First-principles data

1. terbium silver silicide (TbAg2Si2) (space group I4/mmm, #139), (1 0 1)-oriented surface, top layer half a layer of Tb, then Ag: r2SCAN meta-GGA surface energy 1.38 J/m²
2. Pr-Cu-Sn compound Pr2Cu2Sn3 (space group Cmcm, #63): r²SCAN+rVV10 energy of formation -0.61 eV per atom
3. platinum telluride (Pt3Te2) (space group R32, #155), (10-11)-oriented surface: r²SCAN+rVV10 surface energy 0.86 J/m²
4. cesium copper iodide (CsCu2I3) (space group Cmcm, #63), using the r2SCAN-rVV10 relaxed structure: CAM-B3LYP computed least direct gap 6.00 eV